First-principles data

We ran DFT (r2SCAN) on cesium technetium fluoride (CsTcF5) [Imma] and found that its electron effective mass me* along the a direction is 0.42 m_0, its conduction-band effective mass along c is 32 m_0 and its electron effective mass along b is 43 m_0.
When barium indium phosphide (BaIn2P2) [P21/m] is calculated with r2SCAN+rVV10, the shortest In–P distance is 2.59 Å and the shortest Ba–P distance is 3.15 Å.
When the Sc-Fe-Ga compound Sc2Fe3Ga [R-3m] is calculated with DFT (r2SCAN), the mean atoms-in-molecules (AIM) charge on Sc is 1.43 e, the mean atoms-in-molecules (AIM) charge on Fe is -0.67 e and the mean atoms-in-molecules (AIM) charge on Ga is -0.84 e.
When the In0.125Ga0.875As/GaAs0.9375Sb0.0625 interface on In0.0625Al0.9375As(001) is calculated with HSE06 + SOC, the conduction band offset ΔEc (positive if lower in In0.125Ga0.875As) is 0.083 eV, the valence band offset ΔEv (positive if lower in GaAs0.9375Sb0.0625) is -0.064 eV, the computed band gap Eg of In0.125Ga0.875As is 1.059 eV and the computed band gap Eg of GaAs0.9375Sb0.0625 is 1.079 eV.
We ran r2SCAN+rVV10 on I4/mcm W2B(101) on Fm-3m Cu(111), fit 4 and found that its work of separation W_sep is 3.96 J/m^2, its minimum interfacial distance is 2.15 Å and its contact potential difference Φ(W2B) − Φ(Cu) is -0.499 eV.
When B12ClFr3H12 [R-3m] is calculated with DFT (r2SCAN), the electron effective mass in the ab plane is 0.40 m_0 and the conduction-band effective mass along c is 0.46 m_0.
When an Al-for-Si substitution (AlSi) in silicon diselenide (SiSe2) [I4/mcm] is calculated with hybrid DFT (HSE06), the (0/-1) thermodynamic transition level above the valence band edge is 0.55 eV and the (0/-1) thermodynamic transition level below the conduction band edge is 1.95 eV.
When positive charge carriers (holes) in InPSSe3 [P1] is calculated with r2SCAN + SOC, the highest power factor normalised by the relaxation time at 300 K with a Seebeck coefficient of magnitude no less than 100 microvolts per K is 7.6 ×10¹⁰ W/(m K² s).
We ran DFT (r2SCAN) on AcCuZr2N4 [Cmcm] and found that its computed band-gap energy is 0.32 eV.
We ran hybrid DFT (HSE06) on Ba2CmWO6 [C2/m] and found that its largest site-projected moment magnitude in the curium atomic spheres is 6.34 μB and its highest W on-site moment magnitude within atom-centered spheres is 0.41 μB.
We ran DFT (r2SCAN) on Mg6NiIn2 [P-62m] and found that its bulk modulus is 49 GPa.
We ran r2SCAN+rVV10 on Cd2GeS4 [I-42m] and found that its mean atoms-in-molecules (AIM) basin volume for Cd is 20.1 Å^3, its mean atoms-in-molecules (AIM) basin volume for Ge is 12.9 Å^3 and its mean atoms-in-molecules (AIM) basin volume for S is 30.0 Å^3.
We ran DFT (r2SCAN) on cadmium cobalt phosphide (CdCo2P2) [I4/mmm] and found that its V/N is 13.2 Å^3/atom.
We ran DFT (r2SCAN) on the Ni-Pt-Zn compound Ni2PtZn [I4/mmm] and found that its shortest Ni–Pt distance is 2.59 Å and its shortest Ni–Zn distance is 2.59 Å.
When lithium cadmium oxide (Li4CdO3) [R-3m] is calculated with DFT (r2SCAN), the basal-plane hole effective mass is 1.5 m_0 and the hole effective mass along the c axis is 6.3 m_0.
We ran DFT (r2SCAN) on β-TaON [P21/c] and found that its computed band-gap energy is 2.35 eV. When it is measured, the band gap is 2.5 eV.
We ran DD-r2SCANH with spin-orbit coupling on zinc blende gallium arsenide [F-43m] and found that its DD-r²SCANH direct–fundamental gap difference Eg,dir − Eg is 0.00 eV.
When the V-Mo compound VMo6 [R-3m] is calculated with DFT (r2SCAN), the maximum ρλ over the transport axes is 8.13 ×10⁻¹⁶ Ω m².
When a (0001)-oriented Ga2Mg2S4Se surface [P-3m1] (S-terminated, with Ga beneath, from the bulk band edges) is calculated with hybrid DFT (HSE06), the surface electron affinity is 3.94 eV.
When a Sr vacancy defect (VSr) in strontium zirconium oxide (Sr2ZrO4) [Pbam] is calculated with r2SCAN with HSE06 band edges, the (+4/+2) thermodynamic transition level above the valence band edge is 0.28 eV, the (+4/+2) thermodynamic transition level below the conduction band edge is 4.83 eV, the (+2/+1) thermodynamic transition level above the valence band edge is 0.75 eV, the (+2/+1) thermodynamic transition level below the conduction band edge is 4.36 eV, the (-1/-2) thermodynamic transition level above the valence band edge is 1.16 eV and the (-1/-2) thermodynamic transition level below the conduction band edge is 3.95 eV.
We ran DFT (r2SCAN) on Dy6O12Se [R-3] and found that its electron effective mass in the ab plane is 0.90 m_0 and its conduction-band effective mass along c is 1.4 m_0.
We ran r2SCAN+rVV10 on rubidium yttrium gallium bromide (Rb2YGaBr6) [P21/c] and found that its energy above hull (E_hull) is 50 meV atom⁻¹, its E_coh per atom is 3.58 eV per atom and its crystal density is 3.84 g cm⁻³.
When scandium indium oxide (Sc2In4O9) [P-3c1] (600 K) is calculated with DFT (r2SCAN), the median mean free path (MFP) of heat-conducting phonons is 47 nm, the median velocity of the phonons responsible for heat conduction is 3.2 km s⁻¹ and the τ_median of heat-conducting phonons is 11 ps.
When tantalum dioxide (TaO2) [I41/a] (600 K) is calculated with DFT (r2SCAN), the median mean free path (MFP) of heat-conducting phonons is 10 nm, the median velocity of the phonons responsible for heat conduction is 2.7 km s⁻¹ and the τ_median of heat-conducting phonons is 2.9 ps.
When a (001)-oriented α-O4Sr2V surface (18.9 Å thick) is calculated with rev-vdW-DF2 (remark: doubtful: differences from other cells or methods may come from unequal k-meshes, smearings or other settings), the largest on-site spin moment is 0.700 μB.
We ran r2SCAN+rVV10 on Cs3AcU2Te6 [C2/m] and found that its shortest U–Te distance is 3.21 Å, its shortest Ac–Te distance is 3.32 Å and its shortest Cs–Te distance is 3.76 Å.
We ran DFT (r2SCAN) on Au3InSn [Pmmn] and found that its ratio of absorption cross-section to particle volume for a small sphere suspended in water at wavelengths of 400 to 700 nm is 15 μm²/μm³ and its ratio of absorption cross-section to particle volume for a small sphere suspended in water at wavelengths of 700 to 1350 nm is 2.4 μm²/μm³.
We ran DFT (r2SCAN) on the Tm-Ni-Al compound TmNiAl2 [Cmcm] and found that its single-crystal elastic constant C44 is 75.2 GPa, its single-crystal elastic constant C55 is 113 GPa and its single-crystal elastic constant C66 is 62.8 GPa.
When holes in fibrous red P [P-1] is calculated with HSE06 + SOC, the highest power factor normalised by the relaxation time at 300 K is 9.6 ×10¹⁰ W/(m K² s), the highest power factor normalised by the relaxation time at 600 K is 18 ×10¹⁰ W/(m K² s) and the highest power factor normalised by the relaxation time at 900 K is 22 ×10¹⁰ W/(m K² s).
We ran r2SCAN + SOC on positive charge carriers (holes) in calcium aluminum nitride (Ca6AlN5) [P63/mcm] (remark: The undoped crystal's own electrons and holes change the coefficient by 10 μV/K or more up to 10¹⁹ per cm³ at 900 K, and the second set's often at heavier doping and lower temperature too. Those values, of which some even have their sign reversed, hang on the gap, and on giving electrons and holes the same relaxation time. r2SCAN usually makes a gap too narrow) and found that its Seebeck coefficient S at T = 300 K and doping concentration 1e+18 cm⁻³ is 653 μV/K, its Seebeck coefficient S at T = 300 K and doping concentration 1e+19 cm⁻³ is 455 μV/K, its Seebeck coefficient S at T = 300 K and doping concentration 1e+20 cm⁻³ is 261 μV/K and its Seebeck coefficient S at T = 300 K and doping concentration 1e+21 cm⁻³ is 94 μV/K.
When the (0001) surface plane of Co-Al compound Co3Al4 [R-3m] (6.4 Å thick) is calculated with hybrid DFT (HSE06), the N(E) within ~0.2 eV of EF is 0.510 states/eV per atom.
When AuInSn [P42/mmc] is calculated with PET-MAD-S 1.6 (machine-learned potential), the bulk modulus is 64 GPa.